First-principles data

ScPdZn (P-62m) by r2SCAN → total magnetic moment 0.00 μB/formula unit